Task: estimate the r²SCAN result for the N_{O} defect in non-crystalline TiO2 (site average at E_F = E_v, μ values from the N2 and O2 molecules) (remark: the same calculation in HSE06 failed its lab check; a learned potential made the glass).
Answer: formation energy (charge +1) 3.11 eV, formation energy (charge 0) 5.06 eV and formation energy (charge -1) 6.26 eV

Task: estimate the r²SCAN result for the Ga_{Zr} defect in non-crystalline ZrO2 (mean over sites, Fermi level at the valence band's top, against α-Ga and ω-Zr) (remark: the same calculation in HSE06 failed its lab check; a learned potential made the glass).
Answer: formation energy (charge 0) 7.29 eV, formation energy (charge -1) 7.60 eV, formation energy (charge -2) 11.52 eV and formation energy (charge -3) 15.07 eV

Task: estimate the RPA+ on HSE06's orbitals result for the neutral Va_{O} defect (on the site with bonds of Al 1.75, Al 1.75, Al 1.87 Å) in θ-Al2O3 (charge state 0) (remark: this method missed its lab check).
Answer: formation energy (against half a free O2 molecule) 6.80 eV